Simulation summary

* GaSe2 (space group No. 1): r2SCAN+SOC hole-band spin splitting 13 meV, valence-band linear Rashba/Dresselhaus spin-splitting coefficient 0.16 eV Å, energy separation of the spin-split conduction bands 32 meV
* Ba2PdTiO6 (space group Fm-3m): r2SCAN+SOC hole-band spin splitting 0.00 meV, valence-band linear Rashba/Dresselhaus spin-splitting coefficient 0.00 eV Å, energy separation of the spin-split conduction bands 0.00 meV, linear spin-splitting coefficient of the conduction band 0.00 eV Å